Cd$_{4}$HgSe$_{2}$Te$_{3}$ (space group Imm2) by HSE06 hybrid DFT → volume 32.7 A^3/atom
YWO$_{4}$ (space group Cmmm) by r²SCAN-L → volume 13.1 A^3/atom
Au3Sn (space group Pmmn) by r²SCAN+rVV10 → volume 18.8 A^3/atom
Fe5Ga2Si (space group I4/mmm) by r2SCAN meta-GGA → volume 12.2 A^3/atom